Calculated properties

Al3CuAs2Se2 (space group P-4m2)
functional: r2SCAN
volume of the conventional unit cell (Z = 1): 177.5 Å³
volume per atom: 22.19 Å³

InMo2C (space group R3m)
functional: PET-MAD-S 1.6 (machine-learned potential)
volume of the conventional unit cell (hexagonal axes): 176.7 Å³
number of formula units Z: 3

Ti2Sc2KB6O2 (space group P-3m1)
functional: r2SCAN
volume of the conventional unit cell: 134.8 Å³
number of formula units Z: 1

Be2SiSe4 (space group I-4)
functional: r2SCAN+rVV10
volume of the conventional unit cell: 277.3 Å³
number of formula units Z: 2

In2Ca2S5 (space group P-3m1)
functional: HSE06+D3
volume of the conventional unit cell (9 atoms): 227.1 Å³
volume per atom: 25.23 Å³

B2Al5As4Bi3 (space group R3m)
functional: PBEsol
volume of the conventional unit cell (hexagonal axes, 42 atoms): 990.2 Å³

α-bismuth triselenide
functional: MACE-MPA-0+D3(BJ) (machine-learned potential)
volume of the conventional unit cell (hexagonal axes, Z = 3): 424.3 Å³
volume per atom: 28.29 Å³

InNa3I2Cl4 (space group P-1)
functional: PET-OMAD-S+D3(BJ) (machine-learned potential)
volume of the conventional unit cell (Z = 1): 274.2 Å³